Ga2SiS [I-42d, tetragonal] by r2SCAN meta-GGA → conventional cell volume 344.3 Å³, number of formula units Z 4, volume per atom 21.52 Å³
Pb4Zn2Se5Te [P-3m1, trigonal] by r2SCAN meta-GGA → conventional cell volume (12 atoms) 317.6 Å³
Ba3Ti2GeO9 [P-3m1] by r2SCAN meta-GGA → conventional cell volume (Z = 1) 186.9 Å³
GeH3BCl5NSi [P21/m, monoclinic] by r²SCAN+rVV10 → conventional cell volume (24 atoms) 467.5 Å³